Simulation summary

1. cesium manganese telluride (CsMnTe2) in I-4m2, #119, compare: mixture: LDA against the same mixture formation energy with respect to competing phases (LDA) 147 meV atom⁻¹